Computed values

crystal; symmetry; system; theory; remark; result
Pd5B2; C2/c, no. 15; neutral boron monovacancy (V(B)), boron-rich environment; r²SCAN; -; "unrelaxed formation energy 0.98 eV; change of net moment 0.0 μB"
LaMn6As4; P-6m2, no. 187; -; r²SCAN; metallic, and in good metals electrons carry most of the heat; "bulk over shear modulus 1.52; longitudinal sound speed 4.53 km/s; transverse sound speed 2.68 km/s; mean sound speed 2.97 km/s; Debye temperature 341 K; minimum lattice thermal conductivity 0.82 W/(m K)"